Calculated properties

Calculations on Tb(SO4)F·H2O in P2_1/c, no. 14 with r2SCAN meta-GGA yield an average frequency weighted by the Tb partial VDOS of 133 1/cm, an average frequency weighted by the H partial VDOS of 1669 1/cm, an average frequency weighted by the S partial VDOS of 697 1/cm, an average frequency weighted by the O partial VDOS of 498 1/cm and an average frequency weighted by the F partial VDOS of 291 1/cm.
With r²SCAN+rVV10, we obtain for Cu2HgSnTe2Se2 in C2 an arithmetic mean of the phonon frequencies of 120 1/cm, a Debye temperature from the mean phonon frequency of 230 K, a maximum phonon gap of 9 1/cm, a zero-point vibrational energy (ZPVE) of 22.3 meV atom⁻¹ and an isochoric specific heat capacity (298 K) of 0.224 kJ/(kg K).
With r2SCAN meta-GGA, we obtain for La5Sn2O12 in C2/m, no. 12 an arithmetic mean of the phonon frequencies of 281 1/cm, a Debye temperature from the mean phonon frequency of 539 K, a maximum phonon gap of 12 1/cm, a zero-point vibrational energy (ZPVE) of 52.3 meV atom⁻¹ and an isochoric specific heat capacity (298 K) of 0.354 kJ/(kg K).
Calculations on Ge2SeS in P2_1/m, no. 11 with r²SCAN+rVV10 yield an average frequency weighted by the Ge partial VDOS of 133 1/cm, an average frequency weighted by the Se partial VDOS of 139 1/cm and an average frequency weighted by the S partial VDOS of 223 1/cm.